| Formula | Space group | Method | Result |
|---|---|---|---|
| MgZnO2 | #122 | PBE+D3(BJ) | unit cell volume 405.4 Å³; number of formula units Z 8 |
| TbZn2PN4 | I-42m | r2SCAN | unit cell volume (16 atoms) 180.2 Å³ |
| B2 IrAl | - | PBEsol | unit cell volume (2 atoms) 26.72 Å³ |
| CsCl-type KBr | - | PET-OMat-S (machine-learned potential) | unit cell volume (Z = 1) 66.01 Å³ |
| K2TlLaI6 | #146 | r2SCAN+rVV10 | unit cell volume (hexagonal axes) 1429 Å³; number of formula units Z 3 |
| Hf2VB2 | P4/mbm | r2SCAN | unit cell volume (10 atoms) 132.3 Å³ |
| Fe7PtPd6 | P4/mmm | EAM (force field) | unit cell volume (Z = 1) 185.9 Å³; volume per atom 13.28 Å³ |
| Hf | Fm-3m | PBE | unit cell volume 90.51 Å³; number of atoms in the cell 4; volume per atom 22.63 Å³ |
| Hf3C | #182 | r2SCAN | unit cell volume (Z = 2) 144.5 Å³ |
| H5P3O10 | #2 | MACE-MPA-0+D3(BJ) (machine-learned potential) | unit cell volume 171.4 Å³; number of atoms in the cell 18 |
| Sc5Ge3 | P63/mcm | r2SCAN | unit cell volume 322.9 Å³; number of atoms in the cell 16 |
| Ru5Ir3B4 | #187 | r2SCAN | unit cell volume 136.8 Å³; number of atoms in the cell 12 |